Simulation summary

| Crystal | Space group | Method | Magnetic moment [μB per formula unit] |
|---|---|---|---|
| Mn2NbTe3 | P21/m | r2SCAN+rVV10 | 0.00 |
| GaI3 | C2/m, #12 | r2SCAN+D4 | 0.00 |